First-principles data

## SnSr in Cmcm
PBEsol results
lowest zone-center optical phonon frequency (negative if imaginary): 56.04 1/cm
isotropically averaged linear thermal expansion coefficient (TEC) at 300 K: 15.81 10⁻⁶/K
mode-averaged Grüneisen parameter at T = 300 K: 1.405
heat capacity at 300 K under constant pressure: 50.54 J/(mol K)
entropy S at T = 298.15 K: 92.20 J/(mol K)

## HfSiC$_{2}$ in P3m1
PBEsol results
lowest zone-center optical phonon frequency (negative if imaginary): 160.9 1/cm
isotropically averaged linear thermal expansion coefficient (TEC) at 300 K: 2.830 10⁻⁶/K
CTE perpendicular to c at 300 K: 5.535 10⁻⁶/K
linear thermal expansivity along c at 300 K: -2.579 10⁻⁶/K
mode-averaged Grüneisen parameter at T = 300 K: 0.670
heat capacity at 300 K under constant pressure: 68.32 J/(mol K)

## chalcopyrite lithium indium telluride (LiInTe2)
PBEsol results
lowest zone-center optical phonon frequency (negative if imaginary): 38.30 1/cm
isotropically averaged linear thermal expansion coefficient (TEC) at 300 K: 7.705 10⁻⁶/K
mode-averaged Grüneisen parameter at T = 300 K: 0.498
heat capacity at 300 K under constant pressure: 94.04 J/(mol K)
entropy S at T = 298.15 K: 165.64 J/(mol K)

## Sr$_{2}$PI in R$\bar{3}$m
PBEsol results
lowest zone-center optical phonon frequency (negative if imaginary): 62.19 1/cm
isotropically averaged linear thermal expansion coefficient (TEC) at 300 K: 18.24 10⁻⁶/K
CTE perpendicular to c at 300 K: 15.26 10⁻⁶/K
linear thermal expansivity along c at 300 K: 24.20 10⁻⁶/K
mode-averaged Grüneisen parameter at T = 300 K: 1.440
heat capacity at 300 K under constant pressure: 98.44 J/(mol K)

## thiogallate-type cadmium aluminum selenide (CdAl2Se4)
PBEsol results
lowest zone-center optical phonon frequency (negative if imaginary): 64.78 1/cm
isotropically averaged linear thermal expansion coefficient (TEC) at 300 K: 8.216 10⁻⁶/K
mode-averaged Grüneisen parameter at T = 300 K: 0.599
heat capacity at 300 K under constant pressure: 161.21 J/(mol K)
entropy S at T = 298.15 K: 243.53 J/(mol K)

## AlGa$_{3}$As$_{4}$ in P$\bar{4}$m2
PBEsol results
lowest zone-center optical phonon frequency (negative if imaginary): 67.85 1/cm
isotropically averaged linear thermal expansion coefficient (TEC) at 300 K: 5.623 10⁻⁶/K
mode-averaged Grüneisen parameter at T = 300 K: 0.706
heat capacity at 300 K under constant pressure: 184.32 J/(mol K)
entropy S at T = 298.15 K: 253.68 J/(mol K)

## ZnHgS$_{2}$ in P3m1
PET-OMAD-S (machine-learned potential) results
lowest zone-center optical phonon frequency (negative if imaginary): 40.01 1/cm
isotropically averaged linear thermal expansion coefficient (TEC) at 300 K: 4.136 10⁻⁶/K
CTE perpendicular to c at 300 K: 4.380 10⁻⁶/K
linear thermal expansivity along c at 300 K: 3.648 10⁻⁶/K
mode-averaged Grüneisen parameter at T = 300 K: 0.460
heat capacity at 300 K under constant pressure: 92.52 J/(mol K)

## L12 Al$_{3}$Li
PBEsol results
lowest zone-center optical phonon frequency (negative if imaginary): 214.8 1/cm
isotropically averaged linear thermal expansion coefficient (TEC) at 300 K: 18.12 10⁻⁶/K
mode-averaged Grüneisen parameter at T = 300 K: 1.576
heat capacity at 300 K under constant pressure: 91.92 J/(mol K)
entropy S at T = 298.15 K: 97.64 J/(mol K)

## AuSrSb in P6$_{3}$/mmc
PET-OMAD-S (machine-learned potential) results
lowest zone-center optical phonon frequency (negative if imaginary): 29.07 1/cm
isotropically averaged linear thermal expansion coefficient (TEC) at 300 K: 11.81 10⁻⁶/K
CTE perpendicular to c at 300 K: 13.64 10⁻⁶/K
linear thermal expansivity along c at 300 K: 8.142 10⁻⁶/K
mode-averaged Grüneisen parameter at T = 300 K: 1.139
heat capacity at 300 K under constant pressure: 74.16 J/(mol K)

## alpha-cristobalite silica (SiO2), at a pressure of 6 GPa
PET-OMAD-S (machine-learned potential) results
lowest zone-center optical phonon frequency (negative if imaginary): 79.83 1/cm
isotropically averaged linear thermal expansion coefficient (TEC) at 300 K: 10.35 10⁻⁶/K
mode-averaged Grüneisen parameter at T = 300 K: 0.666
heat capacity at 300 K under constant pressure: 44.43 J/(mol K)
entropy S at T = 298.15 K: 40.68 J/(mol K)
measured: SiO2 (low cristobalite, P41212) at ambient pressure: heat capacity = 45 J/(mol K) (298 K), standard entropy = 43.396 J/(mol K) (298.15 K); SiO2 (α-cristobalite, P41212) at ambient pressure: linear thermal expansion coefficient = 12.5 10⁻⁶/K (293 to 373 K); SiO2 (α-quartz, P3121) at ambient pressure: Grüneisen parameter = 0.67 (293 K)

## LiIrGa2 in Fm-3m, at 12 GPa
PET-OMAD-S (machine-learned potential) results
lowest zone-center optical phonon frequency (negative if imaginary): 182.2 1/cm
isotropically averaged linear thermal expansion coefficient (TEC) at 300 K: 9.613 10⁻⁶/K
mode-averaged Grüneisen parameter at T = 300 K: 1.814
heat capacity at 300 K under constant pressure: 90.44 J/(mol K)
entropy S at T = 298.15 K: 118.12 J/(mol K)

## half-Heusler SnInLi
PET-OMAD-S (machine-learned potential) results
lowest zone-center optical phonon frequency (negative if imaginary): 148.1 1/cm
isotropically averaged linear thermal expansion coefficient (TEC) at 300 K: 20.88 10⁻⁶/K
mode-averaged Grüneisen parameter at T = 300 K: 1.507
heat capacity at 300 K under constant pressure: 73.35 J/(mol K)
entropy S at T = 298.15 K: 118.98 J/(mol K)